Calculated properties

Q: What does HSE06 give for a Zr–Zn defect pair (ZrIn–ZnIn) in bixbyite indium oxide?
A: The net spin moment (charge +2) is 2 μB, the net spin moment (charge +1) is 1 μB and the net spin moment (charge 0) is 0 μB.